We ran DFT (r2SCAN) on SrRhCuAs2 in I-4m2 and found that its elastic constant (C11) is 134 GPa, its elastic constant (C12) is 39.8 GPa, its elastic constant (C13) is 44.9 GPa, its elastic constant (C33) is 40.7 GPa, its elastic constant (C44) is 34.4 GPa and its elastic constant (C66) is 22.4 GPa. When SrRhSi2 in Cmcm is calculated with DFT (r2SCAN), the elastic constant (C44) is 33.3 GPa, the elastic constant (C55) is 62.1 GPa and the elastic constant (C66) is 0.6 GPa. When V6O11F in C2 is calculated with r2SCAN+U, the elastic constant (C11) is 456 GPa, the elastic constant (C12) is 102 GPa, the elastic constant (C13) is 184 GPa, the elastic constant (C22) is 382 GPa, the elastic constant (C23) is 88.7 GPa and the elastic constant (C33) is 443 GPa. When LaAg5Se4 in Immm is calculated with DFT (r2SCAN) (remark: elastically unstable), the elastic constant (C11) is 91.4 GPa, the elastic constant (C12) is 54.0 GPa, the elastic constant (C13) is 37.5 GPa, the elastic constant (C22) is 89.7 GPa, the elastic constant (C23) is 39.7 GPa and the elastic constant (C33) is 74.9 GPa. When ZnPdO3 in R-3 is calculated with DFT (r2SCAN), the elastic constant (C11) is 309 GPa, the elastic constant (C12) is 152 GPa, the elastic constant (C13) is 136 GPa, the elastic constant (C33) is 221 GPa, the elastic constant (C44) is 38.5 GPa and the elastic constant (C14) is 11.8 GPa. We ran r2SCAN+rVV10 on C3H5N5 in P21/c and found that its elastic constant (C11) is 22.6 GPa, its elastic constant (C12) is 6.3 GPa, its elastic constant (C13) is 6.5 GPa, its elastic constant (C22) is 32.4 GPa, its elastic constant (C23) is 14.3 GPa and its elastic constant (C33) is 42.1 GPa. When TiIrGa2 in Cmcm is calculated with DFT (r2SCAN), the elastic constant (C11) is 234 GPa, the elastic constant (C12) is 121 GPa, the elastic constant (C13) is 155 GPa, the elastic constant (C22) is 276 GPa, the elastic constant (C23) is 118 GPa and the elastic constant (C33) is 170 GPa. When InCrS3 in Cmc21 is calculated with r2SCAN+rVV10, the elastic constant (C11) is 125 GPa, the elastic constant (C12) is 21.5 GPa, the elastic constant (C13) is 49.1 GPa, the elastic constant (C22) is 45.2 GPa, the elastic constant (C23) is 19.9 GPa and the elastic constant (C33) is 155 GPa. When C14H12Cl2O2 in P-1 is calculated with r2SCAN+rVV10, the elastic constant (C44) is 6.5 GPa, the elastic constant (C55) is 4.4 GPa, the elastic constant (C66) is 9.6 GPa, the elastic constant (C14) is -1.0 GPa, the elastic constant (C15) is -0.7 GPa and the elastic constant (C16) is 0.7 GPa. We ran r2SCAN+rVV10 on Ag2GaAlTe4 in I-4 and found that its elastic constant (C16) is 0.2 GPa. When CaRh6Ge4 in P-6m2 is calculated with DFT (r2SCAN), the elastic constant (C11) is 282 GPa, the elastic constant (C12) is 131 GPa, the elastic constant (C13) is 145 GPa, the elastic constant (C33) is 254 GPa and the elastic constant (C44) is 92.9 GPa. We ran r2SCAN+rVV10 on In11Se16 in P-4m2 and found that its elastic constant (C11) is 74.3 GPa, its elastic constant (C12) is 28.3 GPa, its elastic constant (C13) is 42.8 GPa, its elastic constant (C33) is 51.0 GPa, its elastic constant (C44) is 26.0 GPa and its elastic constant (C66) is 7.8 GPa. When MgPd5 in Cmmm is calculated with DFT (r2SCAN), the elastic constant (C44) is 76.2 GPa, the elastic constant (C55) is 80.8 GPa and the elastic constant (C66) is 78.3 GPa. We ran DFT (r2SCAN) on RhIrCuGe in F-43m and found that its elastic constant (C11) is 330 GPa, its elastic constant (C12) is 202 GPa and its elastic constant (C44) is 95.4 GPa. When PbSbF7 in P-1 is calculated with r2SCAN+rVV10, the elastic constant (C45) is 0.3 GPa, the elastic constant (C46) is 1.2 GPa and the elastic constant (C56) is 3.3 GPa. We ran DFT (r2SCAN) on Ba2PdH4 in Pnma and found that its elastic constant (C11) is 68.2 GPa, its elastic constant (C12) is 23.2 GPa, its elastic constant (C13) is 25.6 GPa, its elastic constant (C22) is 76.7 GPa, its elastic constant (C23) is 24.8 GPa and its elastic constant (C33) is 73.7 GPa. We ran r2SCAN+rVV10 on Na6MgBr8 in Fm-3m and found that its elastic constant (C11) is 44.9 GPa, its elastic constant (C12) is 9.3 GPa and its elastic constant (C44) is 10.6 GPa. We ran DFT (r2SCAN) on MnRhSn4 in I422 and found that its elastic constant (C11) is 166 GPa, its elastic constant (C12) is 38.4 GPa, its elastic constant (C13) is 50.7 GPa, its elastic constant (C33) is 161 GPa, its elastic constant (C44) is 40.1 GPa and its elastic constant (C66) is 58.0 GPa. We ran DFT (r2SCAN) on Al2CrS4 in P-1 and found that its elastic constant (C45) is -5.7 GPa, its elastic constant (C46) is 0.0 GPa and its elastic constant (C56) is -3.3 GPa. We ran r2SCAN+rVV10 on C12H13N3O3 in P-1 and found that its elastic constant (C45) is 0.4 GPa, its elastic constant (C46) is -1.0 GPa and its elastic constant (C56) is -0.5 GPa. We ran DFT (r2SCAN) on NaLiSe in Pnma and found that its elastic constant (C11) is 67.8 GPa, its elastic constant (C12) is 15.9 GPa, its elastic constant (C13) is 15.8 GPa, its elastic constant (C22) is 70.0 GPa, its elastic constant (C23) is 24.6 GPa and its elastic constant (C33) is 52.5 GPa. When MgZn11Ga in C2/m is calculated with DFT (r2SCAN), the elastic constant (C46) is -1.2 GPa. We ran DFT (r2SCAN) on Nb4AuGaC2 in P-6m2 and found that its elastic constant (C11) is 331 GPa, its elastic constant (C12) is 116 GPa, its elastic constant (C13) is 148 GPa, its elastic constant (C33) is 309 GPa and its elastic constant (C44) is 106 GPa. When CaAgBiTe3 in P21/m is calculated with r2SCAN+rVV10, the elastic constant (C11) is 43.6 GPa, the elastic constant (C12) is 23.3 GPa, the elastic constant (C13) is 39.4 GPa, the elastic constant (C22) is 77.1 GPa, the elastic constant (C23) is 31.2 GPa and the elastic constant (C33) is 51.0 GPa.